r2SCAN+rVV10 gives monoclinic Ni₃Sn₄(001) with an antiperovskite Ti₃InN(100) overlayer a work of separation of 3.12 J/m2, a smallest cross-interface atomic separation of 2.01 Å and a contact potential Vc of -0.83 eV.